DFT results

monoclinic CsK3NaH5 (space group Cm) by GGA-PBEsol (remark: doubtful: the cell and its end members may not have kept one structure) -> ΔE_mix vs. C2/m CsK4H5 and C2/m CsNa4H5 15.11 meV atom⁻¹